## Bi4InSe7 (P-3m1)
PBEsol + spin-orbit coupling results
temperature coefficient of resistivity at room temperature: 0.34 % per K
electrical resistivity at 77 K: 190 micro-ohm cm
8 nm wire resistivity at room temperature along the best of three axes: 710 micro-ohm cm
current-weighted MFP at room temperature: 1.0 nm
transport relaxation time τ$_{tr}$ (Drude model, 300 K): 1.6 fs
Wiedemann–Franz estimate of κ$_{e}$ at room temperature: 0.90 W/m·K

## LiIr5Be6 (Immm)
r2SCAN results
nearest-neighbour Ir–Be distance: 2.33 Å
nearest-neighbour Li–Be distance: 2.49 Å

## amorphous Ge32Sb12In5Se51
r²SCAN with HSE06's shift results
remark: a learned potential made the glass; this method failed a lab check: Tauc gap, between like materials
computed Tauc-plot optical bandgap: 0.919 eV

## Hf$_{2}$Se$_{4}$Te$_{2}$V (C2/m), pressurized to 1.5 GPa
HSE06+D3(BJ) results
max. atomic spin moment m$_{s}$: 1.830 μ_B

## CrCsP$_{2}$S$_{6}$Se (C2)
r²SCAN+rVV10 shifted to the HSE06 gap results
static index of refraction (electronic only): 2.26
electronic part of the relative permittivity (ε$_{el}$): 5.10
n(589 nm): 2.38
Δn (long-wavelength limit): 0.216
refractive-index anisotropy at 589 nm: 0.280
Abbe number V$_{d}$: 13

## O$_{2}$Te (Pnma)
r²SCAN+rVV10 results
hole effective mass along b: 1.3 m_e
m$_{h}$* along a: 2.9 m_e
m*$_{h}$,∥c: 7.2 m_e

## F$_{4}$MgV (Cmmm)
r²SCAN+U results
volume per atom: 11.7 Å³ per atom

## MoO$_{6}$RhSr$_{2}$ (R$\bar{3}$)
r2SCAN results
computed energy gap: 0.00 eV

## F$_{6}$IrSr (R$\bar{3}$)
r2SCAN results
magnetization M: 0.12 μB/atom

## Nb$_{5}$Rh$_{4}$Zn (P4/mmm)
r2SCAN results
volume per atom: 15.7 Å³ per atom

## AgSn4Se5 (I4/m)
r²SCAN+rVV10 results
average interband ε₂ between 800 and 2500 nm: 8.5

## Pd$_{7}$Sb$_{2}$Sn (I4/mmm)
r2SCAN results
orbital-resolved DOS at E$_{F}$ for Pd 4d (eV⁻¹ per Pd atom): 0.17
orbital-resolved DOS at E$_{F}$ for Sn 5s (eV⁻¹ per Sn atom): 0.043
orbital-resolved DOS at E$_{F}$ for Sn 5p (eV⁻¹ per Sn atom): 0.32
orbital-resolved DOS at E$_{F}$ for Sb 5s (eV⁻¹ per Sb atom): 0.023
orbital-resolved DOS at E$_{F}$ for Sb 5p (eV⁻¹ per Sb atom): 0.41

## Y3Ag4InS8 (R-3m)
r²SCAN+rVV10 results
Ag root mean square displacement (1D RMSD) at 0 K: 0.057 Å
Y root mean square displacement (1D RMSD) at 0 K: 0.044 Å
In root mean square displacement (1D RMSD) at 0 K: 0.042 Å
S root mean square displacement (1D RMSD) at 0 K: 0.055 Å

## InNb$_{2}$Ru$_{3}$ (P4/mmm)
r2SCAN results
modulus of rigidity: 76.4 GPa
modulus of elasticity in tension: 205 GPa
Poisson's ratio: 0.34
density ρ: 10.4 g/cm3
bulk modulus: 215 GPa
universal anisotropy index A^U: 0.54

## Si$_{2}$Zr (Pnma)
r2SCAN results
R(450 nm): 51 %
R(550 nm): 52 %
R(633 nm): 53 %
R(650 nm): 53 %

## PtSbY (F$\bar{4}$3m)
r2SCAN results
density ρ: 9.44 g/cm3
formation energy ΔE$_{cp}$ relative to the most competing phases: -173 meV per atom
E$_{coh}$: 5.47 eV per atom